Simulation summary

## amorphous indium tungsten zinc oxide (In$_{0.76}$W$_{0.14}$Zn$_{0.1}$O$_{1.66}$)
r²SCAN+rVV10 results
remark: a learned potential made the glass
mass per unit volume: 6.860 g/cm3
elastic modulus (E): 97.5 GPa
average cation coordination: 5.51
average bond length: 2.104 Å
formation energy per atom (E$_{form}$): -1.87 eV/atom

## CrF$_{4}$Sb in Pmn2$_{1}$
r²SCAN+U results
average Cr Bader charge: 1.70 e
average Sb Bader charge: 1.36 e
average F Bader charge: -0.76 e

## BiO$_{6}$ScSr$_{2}$ in P2$_{1}$/c, N incorporated on the O sublattice (N$_{O}$), Wyckoff position 4e at (0.33, 0.21, 0.04)
r²SCAN with HSE06 band edges results
number of unpaired electrons in the +3 charge state: 2
number of unpaired electrons in the +2 charge state: 1
number of unpaired electrons in the +1 charge state: 0.00
number of unpaired electrons in the 0 charge state: 1
number of unpaired electrons in the -1 charge state: 0.00

## Cs2CaZn2S4 in C2/m
r²SCAN+rVV10 results
average volume per atom: 26 Å^3/atom

## Ga$_{4}$MgRh in Pmma
r2SCAN meta-GGA results
minimum Rh–Ga interatomic distance: 2.39 Å
minimum Ga–Ga interatomic distance: 2.58 Å
minimum Mg–Rh interatomic distance: 2.63 Å

## Cr$_{4}$Gd$_{4}$O$_{11}$ in P1
r²SCAN+U results
hull distance: 81 meV per atom
crystal density: 7.51 g/cm3

## Al$_{2}$CoCr$_{3}$S$_{8}$ in R3m
r2SCAN meta-GGA results
compression modulus: 96 GPa

## B$_{2}$IrPt$_{3}$ in C2/m
r2SCAN meta-GGA results
elastic stiffness C44: 47.3 GPa
elastic stiffness C55: 55.1 GPa
elastic stiffness C66: 151 GPa
elastic stiffness C15: -38.1 GPa
elastic stiffness C25: -31.8 GPa
elastic stiffness C35: 62.0 GPa

## S$_{3}$Ti in Cmcm
r²SCAN and r²SCAN+rVV10 results
ε$_{inf}$: 9.56
phonon contribution to the static permittivity: 3.73
refractive index n: 3.09
n$_{max}$ − n$_{min}$: 1.036
normal-incidence reflectance below the band gap: 0.261
high-frequency polarizability α$_{∞}$: 13.3 Å³ per formula unit

## N$_{3}$WY in C2/c, interstitial Y (Y$_{i}$)
r²SCAN with HSE06 band edges results
remark: further charges may be stable
E(3+/2+) - E$_{VBM}$: 2.28 eV
E$_{CBM}$ - E(3+/2+): 1.09 eV
E(2+/+) - E$_{VBM}$: 2.36 eV
E$_{CBM}$ - E(2+/+): 1.02 eV

## Se$_{4}$Sr$_{5}$Te in Immm
r2SCAN meta-GGA results
remark: doubtful
electron band mass: 0.39 mₑ

## LaY2Fe in Pnma
r2SCAN meta-GGA results
number of interstitial electrons per formula unit: 0.03